{"formula": "Ir₅MnTi₆", "sg": "Cmmm, orthorhombic", "xc": "r2SCAN", "electrons per atom (filled shells, Ti 3d)": 2.8, "band centre from the Fermi level (filled shells, Ti 3d) [eV]": -3.00, "electrons per atom (filled shells, Mn 3d)": 6.0, "band centre from the Fermi level (filled shells, Mn 3d) [eV]": -1.77, "electrons per atom (filled shells, Ir 5d)": 8.0, "band centre from the Fermi level (filled shells, Ir 5d) [eV]": -3.95}